N₅Ta₄(001) in I4/m | r2SCAN | electron work function: 2.9 eV
Ag3Sn in Fm-3m, (111) surface, ending in half a plane of Ag over Ag and Sn | r2SCAN | electron work function: 4.2 eV
GeSi₆₄(111) in P4̄3m, Ge termination above 16 Si | r2SCAN | electron work function: 4.7 eV
Er₂MgSi₂(310) in P4/mbm | r2SCAN | electron work function: 3.7 eV